Simulation summary

Crystal, Space group, System, Functional, Remark, Result
CuInSiS4, I-4, substitutional P impurity at the Si site, r2SCAN with HSE06 band edges, further charges may be stable, zero-phonon line for hole capture in charge state -1 2.05 eV; relaxation energy for hole capture in charge state -1 0.59 eV; mean phonon energy ħω for hole capture at q = -1 24 meV; lower limit on the Huang–Rhys factor for hole capture by a center of charge -1 24.7; classical hole capture barrier (q = -1) 0.91 eV; emission maximum assuming radiative hole capture by a center of charge -1 1.46 eV
orthorhombic Cu2SnTe3(010)/orthorhombic YAlO3(001), -, -, r2SCAN+rVV10 with HSE06 band edges, this method failed a lab check: a barrier's change between two metals on one substrate, n-type Schottky barrier 3.93 eV; p-type Schottky barrier 3.43 eV
CdP6N12H4, Cmce, -, r²SCAN, -, electronic band gap at the r2SCAN level without SOC 4.72 eV
YbMnGe, P-62m, -, r²SCAN, -, mean Bader effective charge QB of Yb 1.35 e; mean Bader effective charge QB of Mn 0.30 e; mean Bader effective charge QB of Ge -1.65 e
LiZrNiIn, P4/nmm, -, GGA-PBEsol, -, DOS within ~0.2 eV of EF 0.508 states/eV per atom; polycrystalline shear modulus in the Voigt-Reuss-Hill approximation 40.58 GPa; E_VRH 104.6 GPa; stiffness matrix element C11 147.1 GPa; stiffness matrix element C12 27.32 GPa; stiffness matrix element C13 60.03 GPa
Sr2AuGa3Al4, P-4m2, -, r²SCAN, -, occupation n_3p per Al atom 2.3; normalized first moment of the occupied Al 3p projected density of states about EF -3.36 eV
InAl5P3As3, P3m1, "neutral P vacancy (site 2 of 3), supercell size: 36 atoms, reference: pure elements", PET-OMat-S (machine-learned potential), -, E_form 1.69 eV
K2SrZn2O4, C2/m, at 300 K, r²SCAN, -, frequency ω at which the normalized cumulative κL reaches 50% 50 cm⁻¹; frequency ω at which the normalized cumulative κL reaches 90% 158 cm⁻¹
MoNi2Rh2, C2/m, -, r²SCAN, -, net magnetization 0.18 Bohr magnetons per atom
forsterite (Mg2SiO4), Pnma, "substitutional Pr impurity at the Mg site, 4c position, (x, y, z) = (0.22, 0.25, 0.49), growth chemical potentials minimizing the defect's E_form", r2SCAN with HSE06 band edges, further charges may be stable, defect formation energy at mid-gap 0.66 eV
Ba2MgRhO6, Fm-3m, -, r²SCAN, -, quadrupole asymmetry parameter for rhodium 0.00; electric field gradient Vzz at O 8.54 ×10²¹ V/m²; quadrupole asymmetry parameter for oxygen 0.00; O quadrupolar coupling magnitude 5.29 MHz; highest NQR transition frequency for O 1.59 MHz
Sc2VTe4, Cm, -, r2SCAN+rVV10, -, Neel temperature 25 K; T_ord (mean field) 95 K; Curie-Weiss temperature θCW -117 K; spin-wave bandwidth 16 meV; largest spin-wave velocity 9.4 km s⁻¹
Sm4Mg7Ge6, C2/m, -, r²SCAN, -, samarium 5d density of states at the Fermi energy per eV per samarium atom 1.09; germanium 4s density of states at the Fermi energy per eV per germanium atom 0.017; germanium 4p density of states at the Fermi energy per eV per germanium atom 0.20
IrSbAs, P21/c, "substitutional Ge impurity at the As site, at the chemical potential limit most favorable to the defect", r2SCAN with HSE06 band edges, -, formation energy in the 0 charge state with the Fermi level at the valence band maximum 0.53 eV; formation energy in the -1 charge state with the Fermi level at the valence band maximum 0.54 eV
La2Pt6GaB, I4mm, -, r²SCAN, -, incompressibility 150 GPa
VMo4N6, P6322, -, r²SCAN, -, average volume per atom 10.4 Å³/atom